DFT results

When trigonal SnGeSi (P3m1, #156) (ε_biax = -1% in the (0001) plane) is calculated with SevenNet-l3i5 (machine-learned potential), the E_strained − E_unstrained is 1.631 meV per atom and the mean biaxial stress (tension positive) is -1.027 GPa. We ran PET-MAD-S 1.6 (machine-learned potential) on hexagonal AlInS₃ (P6₃/mmc, #194) (+2% biaxial (101̄0) strain at constant perpendicular cell length) and found that its E_strained − E_unstrained is 9.377 meV per atom and its mean biaxial stress (tension positive) is 3.455 GPa. When gamma′-trinickel aluminide (+3.6% biaxial (110) strain at constant perpendicular cell length) is calculated with SevenNet-l3i5 (machine-learned potential), the E_strained − E_unstrained is 36.11 meV per atom and the mean biaxial stress (tension positive) is 12.99 GPa. We ran PET-OMat-S (machine-learned potential) on trigonal Ag₃Pt₄Ir (P3m1, #156) (ε_biax = +1% in the (0001) plane) and found that its E_strained − E_unstrained is 3.087 meV per atom and its mean biaxial stress (tension positive) is 2.942 GPa. We ran PBEsol on rock-salt ZnO (Fm-3m) (-0.75% uniaxial strain along [001]) and found that its E_strained − E_unstrained is 0.276 meV per atom and its uniaxial stress σ (positive in tension) is -1.120 GPa. When orthorhombic SiGe (Amm2, #38) (+3% [100]/[001] shear strain) is calculated with Tersoff (force field), the E_strained − E_unstrained is 4.119 meV per atom and the τ is 2.058 GPa. When cubic AlCo₂Ta (Fm3̄m, #225) (ε_biax = -0.75% in the (001) plane) is calculated with SevenNet-0 (machine-learned potential), the E_strained − E_unstrained is -0.209 meV per atom and the mean biaxial stress (tension positive) is 0.374 GPa. We ran PET-MAD-S 1.6 (machine-learned potential) on tetragonal Al₂TeSe₄ (I4/m, #87) (ε_biax = -1% in the (001) plane) and found that its E_strained − E_unstrained is 0.682 meV per atom and its mean biaxial stress (tension positive) is -0.412 GPa. When MgGeO3 (R3) (-1.2% biaxial strain in the (0001) plane) is calculated with rigid-ion Morse (force field), the E_strained − E_unstrained is 3.980 meV per atom and the mean biaxial stress (tension positive) is -5.571 GPa. We ran r2SCAN on tetragonal Pd₆TiSc (P4/mmm, #123) (+2% biaxial (001) strain at constant perpendicular cell length) and found that its E_strained − E_unstrained is 13.17 meV per atom and its mean biaxial stress (tension positive) is 6.810 GPa. When AlB2-type scandium diboride (+1.6% biaxial (0001) strain at constant perpendicular cell length) is calculated with PET-OMat-S (machine-learned potential), the E_strained − E_unstrained is 8.395 meV per atom and the mean biaxial stress (tension positive) is 7.933 GPa. We ran PBEsol on CaCd2P2 (P-3m1) (-2% biaxial strain in the (0001) plane) and found that its E_strained − E_unstrained is 8.912 meV per atom and its mean biaxial stress (tension positive) is -3.202 GPa. We ran PBEsol on tetragonal B₂NP (I4̄2d, #122) (under uniaxial strain of -1% in the [100] direction) and found that its E_strained − E_unstrained is 1.227 meV per atom and its uniaxial stress σ (positive in tension) is -4.443 GPa. When Ruddlesden-Popper dibarium stannate (I4/mmm, #139) (+1.5% [001]/[100] shear strain) is calculated with LDA, the E_strained − E_unstrained is 0.543 meV per atom and the τ is 0.720 GPa. We ran SevenNet-l3i5 (machine-learned potential) on orthorhombic PtLaGe₂ (Cmcm, #63) (+3.6% strain along [010], no Poisson relaxation) and found that its E_strained − E_unstrained is 11.54 meV per atom and its uniaxial stress σ (positive in tension) is 4.627 GPa. When Ga5PAs3Sb (R3m) (+2.25% uniaxial strain along [11-20], other dimensions held) is calculated with PBEsol, the E_strained − E_unstrained is 4.103 meV per atom and the uniaxial stress σ (positive in tension) is 2.579 GPa.